compound; space group; measured; method; remark; heat of formation [eV per atom]
MgNi4Si2; I4/mcm, no. 140; -; r2SCAN; -; -0.44
CaPdAu3; Cmcm, no. 63; -; r2SCAN; -; -0.52
CaRhBi2; Cmcm, no. 63; -; r2SCAN+rVV10; -; -0.53
Cs2Sr2SbP; P4mm, no. 99; -; r2SCAN+rVV10; -; -0.95
Zr8Mo; I4/mmm, no. 139; -; SevenNet-l3i5 (machine-learned potential); doubtful: it relaxed to a cell whose proportions differ from the given one's by over 8%; 0.06
Ce2Rh3Bi5; Cmc21; -; r2SCAN; -; -0.55
AlB2-type tantalum diboride; -; formation enthalpy -209.2 kJ/mol (hexagonal, 298 K); r2SCAN; -; -0.68
U2SbN2; I4/mmm, no. 139; -; r2SCAN; -; -1.49